Cu2MnSSe3Si (No. 8) by PBEsol+U → unit cell volume (16 atoms) 330.1 Å³
Co5Ag3 (Pmm2) by MACE-MPA-0 (machine-learned potential) → unit cell volume (Z = 1) 109.9 Å³
BaMnP2Se8 (P-3) by r2SCAN+rVV10 → unit cell volume 294.1 Å³, number of formula units Z 1
AuPdTaTi (No. 99) by r2SCAN meta-GGA → conventional cell volume 66.08 Å³, number of formula units Z 1
GePRu2Y (No. 107) by PET-OMat-S (machine-learned potential) → conventional cell volume (Z = 2) 168.2 Å³
β-Al2TiO5 (Cmcm) by SevenNet-0 (machine-learned potential) → unit cell volume (Z = 4) 334.9 Å³, volume per atom 10.47 Å³
CrMnPt6 (No. 225) by DFT (PBE) → conventional cell volume (Z = 4) 482.2 Å³
TlNbO3 (thallium niobate) (No. 46) by r2SCAN meta-GGA → unit-cell volume 612.0 Å³, number of atoms in the cell 40, volume per atom 15.30 Å³
FGe2N (No. 122) by r2SCAN meta-GGA → cell volume V (16 atoms) 210.7 Å³
ZnAl2Te4 (Pc) by r2SCAN meta-GGA → unit-cell volume (Z = 2) 437.4 Å³, volume per atom 31.24 Å³
Na2SrO2 (P-3m1) by MACE-MPA-0+D3(BJ) (machine-learned potential) → cell volume V 75.68 Å³, number of formula units Z 1, volume per atom 15.14 Å³
ZnGa2Te4 (zinc gallium telluride) (No. 121) by r2SCAN+rVV10 → unit cell volume 419.2 Å³, number of formula units Z 2
Au2CdSe4Sn (No. 121) by r2SCAN meta-GGA → unit cell volume (Z = 2) 442.3 Å³
Fe3N2 (R-3c) by MS-PBEl → unit cell volume (hexagonal axes, Z = 6) 258.8 Å³
Ag2F (P-3m1) by r2SCAN+rVV10 → unit cell volume 43.62 Å³, number of atoms in the cell 3
L21 Co2FeSi by DFT (PBEsol) → cell volume 170.4 Å³, number of formula units Z 4